Sc2SeS2 in Immm, No. 71 by r²SCAN => convex hull distance ΔE_hull 13 meV atom⁻¹, cohesive energy Ec 5.41 eV per atom, density ρ 3.39 g/cm³
Hg9(AsO4)4 in R3c, No. 161 by r²SCAN => convex hull distance ΔE_hull 1 meV atom⁻¹, cohesive energy Ec 2.98 eV per atom, density ρ 8.85 g/cm³, SOC-corrected formation energy -0.874 eV per atom
Mn(BH4)2 in I41/acd, No. 142 by r²SCAN => convex hull distance ΔE_hull 0.0 meV atom⁻¹, cohesive energy Ec 3.24 eV per atom, density ρ 1.59 g/cm³
Tl5AsSe4Br2 in Amm2, No. 38 by r2SCAN+rVV10 => convex hull distance ΔE_hull 44 meV atom⁻¹, cohesive energy Ec 2.88 eV per atom, density ρ 6.76 g/cm³, SOC-corrected formation energy -0.436 eV per atom
Ba4Hf3O10 in I4/mmm, No. 139 by r²SCAN => convex hull distance ΔE_hull 0.0 meV atom⁻¹, cohesive energy Ec 6.83 eV per atom, density ρ 7.86 g/cm³, SOC-corrected formation energy -3.558 eV per atom
C8H16Br4S2Te in P21/c, No. 14 by r2SCAN+rVV10 => convex hull distance ΔE_hull 21 meV atom⁻¹, cohesive energy Ec 3.88 eV per atom, density ρ 2.69 g/cm³, SOC-corrected formation energy -0.208 eV per atom
Ca2MgO2Br2 in I4/mmm, No. 139 by r2SCAN+rVV10 => convex hull distance ΔE_hull 64 meV atom⁻¹, cohesive energy Ec 4.86 eV per atom, density ρ 3.84 g/cm³
C15H13Cl3EuN3O in P-1, No. 2 by r2SCAN+rVV10 => convex hull distance ΔE_hull 204 meV atom⁻¹, cohesive energy Ec 5.06 eV per atom, density ρ 2.12 g/cm³